[r2SCAN] Ti2S3 (space group C2/m): net magnetic moment = 0.00 μB per formula unit
[PBE] V₆O₁₃ (hexavanadium tridecaoxide) (space group C2/m): total spin moment = 3.97 μB/formula unit
[r2SCAN] Na₂CoSnO₄ (space group C2/m) (remark: another spin order may be lower): total spin moment = 3.00 μB/formula unit
[PBEsol] Fe₃Co₄PtNi₄ (space group Pmm2) (remark: another spin order may be lower): total magnetic moment = 17.21 μB per formula unit
[PBE+U] Bi₂Cr₃SbO₉ (space group C2/m): net moment per formula unit = 0.00 μB
[r²SCAN+U] Li₄MnV₃O₈ (space group C2/m): magnetic moment = 2.00 μB/formula unit
[PBEsol+SOC] Mn₂STe (space group Pmc2₁) (remark: another spin order may be lower): total magnetic moment = 9.74 μB/formula unit
[r²SCAN+D4] BiS2 (space group C2/m): total magnetic moment = 0.00 μB per formula unit
[r²SCAN+U+rVV10] CsSnVBr₆ (space group P312): total spin moment per formula unit = 0.00 μB
[HSE06] Cs₂CoFe₂O₆ (space group Cm): net moment = 0.00 μB/formula unit
[r²SCAN+rVV10] BaInCl (space group R3̄m): magnetic moment per formula unit = 0.00 μB
[r2SCAN] Na₄MgCr₃O₁₂ (space group C2/c): magnetic moment = 0.00 μB/formula unit